Calculated properties

At the r2SCAN level, AuNiSn2Sr (space group P4/nmm) shows a 3d orbital population per Ni atom (occupied states) of 9.0, an occupied Ni 3d band centre relative to E_F of -1.81 eV, a 5d orbital population per Au atom (occupied states) of 9.7, an occupied Au 5d band centre relative to E_F of -4.76 eV, a 5s orbital population per Sn atom (occupied states) of 1.6 and an occupied Sn 5s band centre relative to E_F of -7.52 eV.
According to r2SCAN+U, MnO5S (space group C2/c) has a 3d orbital population per Mn atom (occupied states) of 4.8, a centre of gravity of the occupied Mn 3d states with respect to the top of the valence band of -4.28 eV, a 3p orbital population per S atom (occupied states) of 1.2, a centre of gravity of the occupied S 3p states with respect to the top of the valence band of -7.74 eV, a 2p orbital population per O atom (occupied states) of 4.8 and a centre of gravity of the occupied O 2p states with respect to the top of the valence band of -4.01 eV.